Computed values

| crystal | symmetry | functional | states at the Fermi level [per eV per atom] |
|---|---|---|---|
| Ca2Pt6GeAs | Pmmn | DFT (r2SCAN) | 0.46 |
| GeSb3Te6 | P2_1/m | r2SCAN+rVV10 | 0.34 |
| ZrVTe4 | C2/m | r2SCAN+rVV10 | 0.41 |
| CuAu4Sn | Pmmm | DFT (r2SCAN) | 0.28 |
| Ba5RhAu2 | Pbam | DFT (r2SCAN) | 0.71 |
| La2Zn5Al | Cmcm | DFT (r2SCAN) | 0.54 |
| MgVB4 | P6/mmm | DFT (r2SCAN) | 0.18 |
| Ba2MgRh2 | Immm | DFT (r2SCAN) | 0.34 |
| rocksalt ThS | - | DFT (r2SCAN) | 0.63 |
| TmRh4B4 | P4_2/nmc | DFT (r2SCAN) | 0.45 |
| Y2AuSe | Cmcm | DFT (r2SCAN) | 0.47 |
| TiVGe | I4/mmm | DFT (r2SCAN) | 0.44 |
| BaIn | Cmmm | DFT (r2SCAN) | 0.60 |
| TiNb3Mo | Cm | DFT (r2SCAN) | 1.12 |
| Zr5PdZn4 | P4/mmm | DFT (r2SCAN) | 0.43 |
| NaAg2US4 | I-4m2 | DFT (r2SCAN) | 0.078 |